At the r²SCANh level, TaSnO$_{3}$ in C2, monoclinic ((100) biaxial strain, ε = -0.8%) (remark: doubtful) shows a theoretical smallest direct gap of 0.525 eV.